First-principles data

formula  space group  functional  result
HfIn₂O₇Si  Cm, monoclinic  PBEsol  volume of the conventional unit cell (22 atoms) 297.5 Å³
LuScTe2  P-3m1  PBEsol  volume of the conventional unit cell (16 atoms) 404.3 Å³
Cd₂O₈Ta₃  C2/m, monoclinic  PBEsol  volume of the conventional unit cell 344.1 Å³; number of formula units Z 2
Cu2InBS4  I-4  HSE06  volume of the conventional unit cell (16 atoms) 283.2 Å³
Al₂CS  I4̄2d, tetragonal  MACE-MPA-0 (machine-learned potential)  volume of the conventional unit cell (16 atoms) 241.3 Å³
ordered Sn₀.₇₅Si₀.₂₅O₂  C2, monoclinic  rigid-ion Morse (force field)  volume of the conventional unit cell (24 atoms) 296.5 Å³; volume per atom 12.36 Å³
Fe₆Ge₂U₃  Im3̄m, cubic  r2SCAN  volume of the conventional unit cell (Z = 4) 695.6 Å³; volume per atom 15.81 Å³
Hf4NbN5  I4/m  SevenNet-l3i5 (machine-learned potential)  volume of the conventional unit cell 230.9 Å³; number of atoms in the cell 20
ZrSi5C6  P3m1  GFN1-xTB (tight binding)  volume of the conventional unit cell (12 atoms) 146.3 Å³
AlSiZr₆  P6̄m2, hexagonal  r2SCAN  volume of the conventional unit cell 163.8 Å³; number of formula units Z 1
YTaSn  P4/nmm  r2SCAN  volume of the conventional unit cell (Z = 2) 142.7 Å³
As₂LiPdSr₂  Pmmn, orthorhombic  MACE-MPA-0 (machine-learned potential)  volume of the conventional unit cell 286.1 Å³; number of formula units Z 2
Sr3CrO5  Pmmn  r2SCAN+U  volume of the conventional unit cell (18 atoms) 250.2 Å³
CdClO₂Tl  P3̄m1, trigonal  rev-vdW-DF2  volume of the conventional unit cell 185.3 Å³; number of formula units Z 2
Ag₃PS₄  Pmn2₁, orthorhombic  r2SCAN+rVV10  volume of the conventional unit cell (16 atoms) 333.9 Å³
Ce₂LiO₆Ru  C2/m, monoclinic  PBEsol  volume of the conventional unit cell (20 atoms) 226.1 Å³
Li5Cu  Amm2  HSE06  volume of the conventional unit cell (Z = 2) 206.8 Å³
Zr2As2Te  Immm  r2SCAN  volume of the conventional unit cell (10 atoms) 264.8 Å³; volume per atom 26.48 Å³
AgAlCu₂  F4̄3m, cubic  LDA  volume of the conventional unit cell (16 atoms) 209.0 Å³; volume per atom 13.06 Å³
Ge₄Sn  Imma, orthorhombic  GFN1-xTB (tight binding)  volume of the conventional unit cell 515.1 Å³; number of formula units Z 4
Co₁₅Mn₂Tm₂  R3̄m, rhombohedral  r2SCAN  volume of the conventional unit cell (hexagonal axes) 722.2 Å³; number of atoms in the cell 57
CSi₃  P3m1, trigonal  LDA  volume of the conventional unit cell 56.59 Å³; number of formula units Z 1
SSe₂TeZn₄  Amm2, orthorhombic  r2SCAN  volume of the conventional unit cell (16 atoms) 373.2 Å³
C₄Mo₂ScTi  Pnnm, orthorhombic  r2SCAN  volume of the conventional unit cell 168.8 Å³; number of formula units Z 2
Ge2BiSb3Te8  R3m  LDA  volume of the conventional unit cell (hexagonal axes, Z = 3) 1254 Å³
Ag₂GeMgTe₄  I4̄2m, tetragonal  PBEsol  volume of the conventional unit cell (Z = 2) 495.9 Å³
CdCu₂Se₄Si  I4̄2m, tetragonal  MACE-MPA-0 (machine-learned potential)  volume of the conventional unit cell 371.5 Å³; number of atoms in the cell 16
TaZr₂  P3m1, trigonal  LDA  volume of the conventional unit cell 237.1 Å³; number of formula units Z 4; volume per atom 19.76 Å³
2H-Se₂W  P6₃/mmc, hexagonal  HSE06+D3  volume of the conventional unit cell (6 atoms) 113.6 Å³
Ca6PAs3  R-3m  LDA  volume of the conventional unit cell (hexagonal axes) 904.5 Å³; number of formula units Z 3
Co₃Ir  Pm3̄m, cubic  PBEsol  volume of the conventional unit cell 44.67 Å³; number of atoms in the cell 4
BaIn₂O₄  I4/mmm, tetragonal  MACE-MPA-0+D3(BJ) (machine-learned potential)  volume of the conventional unit cell 214.9 Å³; number of atoms in the cell 14